DFT results

With EAM (force field), we obtain for Pt3Ti5 (P-4m2, tetragonal) a volume of the conventional unit cell (8 atoms) of 134.1 Å³.
With rev-vdW-DF2, we obtain for mitrofanovite Pt3Te4 a cell volume (hexagonal axes) of 497.5 Å³, a number of atoms in the cell of 21 and a volume per atom of 23.69 Å³.